crystal & symmetry & case & functional & remark & result \\
\hline
WPdNi2Ge2 & P4mm & - & SevenNet-0 (machine-learned potential) & - & lowest optical phonon at the zone centre (negative if imaginary) 34.41 cm⁻¹ \\
SrAg2Se2 & P-3m1 & - & hybrid DFT (HSE06) & - & lowest optical phonon at the zone centre (negative if imaginary) 52.54 cm⁻¹ \\
Y3PTe2 & P-3m1 & - & DFT (PBEsol) & - & lowest optical phonon at the zone centre (negative if imaginary) 88.02 cm⁻¹; resistivity from phonons at 300 K (in the basal plane) 32.34 μΩ cm; resistivity from phonons at 300 K (along c) 36.68 μΩ cm; electron-phonon coupling constant λ 0.365; electrons' mean free path at 300 K 6.093 nm \\
Ti5ZnCd2 & I4/mmm & - & PET-OMAD-S (machine-learned potential) & - & lowest optical phonon at the zone centre (negative if imaginary) 96.42 cm⁻¹ \\
Mn2FePb & F-43m & - & PET-OMat-S (machine-learned potential) & not the ground state & lowest optical phonon at the zone centre (negative if imaginary) 125.7 cm⁻¹ \\
Ga2Al2PAs3 & Fmm2 & biaxial ε∥ = +0.75%, (001) plane & r2SCAN+D4 & - & lowest optical phonon at the zone centre (negative if imaginary) 97.37 cm⁻¹; mean electronic relative permittivity 9.343; long-wavelength refractive index (mean over directions) 3.057 \\
Mg2CuInS4 & I-42m & - & DFT (r2SCAN) & - & lowest optical phonon at the zone centre (negative if imaginary) 80.94 cm⁻¹; mean lattice thermal conductivity at 300 K 8.317 W/(m K); lattice thermal conductivity across the c axis at 300 K 9.088 W/(m K); lattice thermal conductivity along the c axis at 300 K 6.776 W/(m K); mean lattice thermal conductivity at 300 K with a single isotope of each element 8.389 W/(m K) \\
Ba3Hf2O7 & I4/mmm & +0.75% biaxial strain in the (100) plane & DFT (r2SCAN) & - & lowest optical phonon at the zone centre (negative if imaginary) 63.47 cm⁻¹; mean electronic relative permittivity 4.149; long-wavelength refractive index (mean over directions) 2.037 \\